Calculated properties

Within MACE-MPA-0 (machine-learned potential), Fe₈Ga (I4/mmm) is found to have a unit cell volume of 217.2 Å³ and a number of formula units Z of 2. SrRhP (P2₁/c) was studied in DFT-r2SCAN, where its volume of the conventional unit cell (12 atoms) equals 258.8 Å³. InBr2Cl (C2) was studied in r²SCAN+D4, where its unit cell volume (16 atoms) equals 482.9 Å³. Within DFT-r2SCAN, Zr₈N₇ (C2/m) is found to have a unit-cell volume of 386.7 Å³, a number of formula units Z of 2 and a volume per atom of 12.89 Å³. bcc tantalum metal was studied in DFT-PBEsol, where its cell volume V (2 atoms) equals 35.36 Å³. Ag3SbTe3 (R3c) was studied in r²SCAN+rVV10, where its volume of the conventional unit cell (hexagonal axes, Z = 6) equals 1196 Å³ and its volume per atom equals 28.47 Å³. MgHgCu (Imma) was studied in DFT-PBE, where its unit cell volume (Z = 4) equals 226.5 Å³ and its volume per atom equals 18.88 Å³. Be2GeSiAs4 (Pc) was studied in r²SCAN+rVV10, where its volume of the unit cell (16 atoms) equals 306.9 Å³. NiIn₂SnO₆ (P6̄m2) was studied in DFT-PBEsol, where its unit-cell volume (10 atoms) equals 123.4 Å³. Within DFT-r2SCAN, titania(B) (C2/m) is found to have a unit cell volume of 285.4 Å³ and a number of formula units Z of 8. Within DFT-r2SCAN, Ag₃In(PO₄)₂ (C2/m) is found to have a unit cell volume of 353.6 Å³ and a number of formula units Z of 2. Within SevenNet-0 (machine-learned potential), TiTa₂Ge₆ (C222) is found to have a unit cell volume of 293.4 Å³ and a number of atoms in the cell of 18. Within DFT-r2SCAN, BaZnH4 (F-43m) is found to have a cell volume V (Z = 4) of 351.6 Å³. ordered Zr₀.₅Ti₀.₅Si (Pmc2₁) was studied in DFT-r2SCAN, where its unit cell volume (8 atoms) equals 130.5 Å³ and its volume per atom equals 16.31 Å³. Within PET-MAD-S 1.6 (machine-learned potential), spinel tin(IV) nitride (Fd3̄m) is found to have a cell volume (56 atoms) of 738.0 Å³ and a volume per atom of 13.18 Å³. BaLa₂ZnO₅ (I4/mcm) was studied in DFT-r2SCAN, where its unit cell volume (Z = 4) equals 552.6 Å³.